Simulation summary

PBEsol predicts that KRhTe2 in C2/m, no. 12 has a unit cell volume of 218.9 Å³ and a number of atoms in the cell of 8. PBEsol gives ZnSnAsP in Cc, no. 9 a unit cell volume (Z = 4) of 377.4 Å³. r²SCAN gives W3Nb2 in R-3m, no. 166 a unit cell volume (hexagonal axes, 15 atoms) of 249.6 Å³. r²SCAN predicts that HfCuAl2 in Cmcm, no. 63 has a unit cell volume of 253.9 Å³ and a number of atoms in the cell of 16. vdW-DF3-opt1 predicts that CsLaTe2 in R3m, no. 160 has a unit cell volume (hexagonal axes) of 503.7 Å³ and a number of formula units Z of 3. vdW-DF3-opt2 gives NaLiHSiB3O8 in P21/c a unit cell volume of 591.0 Å³, a number of atoms in the cell of 60 and a volume per atom of 9.850 Å³. GFN1-xTB (tight binding) gives Pb4Te3Se in Pm-3m, no. 221 a unit cell volume of 233.5 Å³, a number of atoms in the cell of 8 and a volume per atom of 29.19 Å³. rigid-ion Morse (force field) predicts that α-lithium aluminate has a unit cell volume (hexagonal axes, Z = 3) of 95.33 Å³. HSE12 gives calcium diazenide in I4/mmm, no. 139 a unit cell volume (6 atoms) of 75.99 Å³. r²SCAN+rVV10 predicts that Li(H2S)(SH) in C2/m has a unit cell volume of 391.4 Å³, a number of atoms in the cell of 24 and a volume per atom of 16.31 Å³. r²SCAN gives dimorphite (tetraarsenic trisulfide) a unit cell volume (Z = 4) of 802.2 Å³. r²SCAN predicts that In3AlGaP5 in Pm, no. 6 has a unit cell volume of 471.0 Å³ and a number of formula units Z of 2. PET-OMat-S (machine-learned potential) predicts that Zr4N in Cmmm has a unit cell volume (10 atoms) of 194.7 Å³ and a volume per atom of 19.47 Å³. r²SCAN predicts that LiPdCdIn in F-43m has a unit cell volume (16 atoms) of 275.8 Å³. PBEsol predicts that aluminum tantalate in Cmc2_1, no. 36 has a unit cell volume of 284.8 Å³ and a number of formula units Z of 4. r²SCAN+rVV10 gives IrCoZn6 in Pmm2 a unit cell volume (Z = 1) of 103.4 Å³ and a volume per atom of 12.93 Å³. PBE+D3(BJ) gives AlB3P4 in Imm2 a unit cell volume (16 atoms) of 268.5 Å³. r²SCAN predicts that Rb5AgO2Te in P4/mmm, no. 123 has a unit cell volume of 307.2 Å³ and a number of atoms in the cell of 9. PBEsol gives La3Co in Pnma, no. 62 a unit cell volume of 441.0 Å³ and a number of formula units Z of 4. r²SCAN+rVV10 gives C3H4CuN3S in P2_1/c, no. 14 a unit cell volume of 469.4 Å³ and a number of atoms in the cell of 48. r²SCAN gives LiAgIn2S4 in I-42m, no. 121 a unit cell volume of 377.1 Å³ and a number of atoms in the cell of 16. PET-OMat-S (machine-learned potential) gives Cd5S2Se3 in I4/mmm, no. 139 a unit cell volume of 452.6 Å³ and a number of formula units Z of 2. PET-OMat-S (machine-learned potential) gives delta-tantalum nitride in Fm-3m, no. 225 a unit cell volume of 86.28 Å³, a number of formula units Z of 4 and a volume per atom of 10.78 Å³. PET-MAD-S 1.6 (machine-learned potential) predicts that NaC in Immm has a unit cell volume of 142.9 Å³, a number of atoms in the cell of 8 and a volume per atom of 17.86 Å³.